First-principles data

formula & space group & method & result \\
\hline
CaIrPtGe$_2$ & P4/nmm, no. 129 & r2SCAN & unit-cell volume (Z = 2) 182.8 Å³; volume per atom 18.28 Å³ \\
Sr$_3$Ni$_2$O$_5$ & Immm, no. 71 & r2SCAN & unit-cell volume (Z = 2) 273.0 Å³ \\
RbInO$_2$ & R-3m, no. 166 & HSE06 & unit-cell volume (hexagonal axes) 185.8 Å³; number of atoms in the cell 12; volume per atom 15.48 Å³ \\
BaAg$_2$SiSe$_4$ & I222, no. 23 & PBEsol & unit-cell volume 404.2 Å³; number of formula units Z 2; volume per atom 25.26 Å³ \\
ZrTi$_2$Pd$_3$Si$_3$ & P3m1, no. 156 & SCAN+rVV10 & unit-cell volume 153.6 Å³; number of atoms in the cell 9; volume per atom 17.07 Å³ \\
Sr2TaSnO6 & P4/mmm & optB88-vdW & unit-cell volume (Z = 1) 142.4 Å³ \\
Mn2GaAlSn2 & P4mm & MACE-MPA-0 (machine-learned potential) & unit-cell volume 107.0 Å³; number of formula units Z 1 \\
HfWTi$_2$Si$_4$ & Pmm2, no. 25 & r2SCAN & unit-cell volume (Z = 1) 123.5 Å³; volume per atom 15.44 Å³ \\